First-principles data

Task: estimate the r2SCAN+rVV10 with HSE06 band edges result for Fm-3m SrO(100) on R-3 ZnTiO3(0001).
Answer: valence band offset (film relative to the substrate) 1.78 eV and conduction band offset (film relative to the substrate) 1.79 eV

Q: What does r2SCAN+rVV10 with HSE06 band edges give for BiAlO3(11-20) on calcium fluoride (110)?
A: The valence band offset (film relative to the substrate) is 2.94 eV.

Task: estimate the r2SCAN+rVV10 with HSE06 band edges result for P63/mmc LiO(11-20) on P3121 Te(10-10).
Answer: valence band offset (film relative to the substrate) -1.77 eV and conduction band offset (film relative to the substrate) 2.18 eV

Q: What does r2SCAN+rVV10 with HSE06 band edges give for tellurium(10-10) on rhombohedral germanium telluride (11-20)?
A: The valence band offset (film relative to the substrate) is -0.452 eV and the conduction band offset (film relative to the substrate) is -0.746 eV.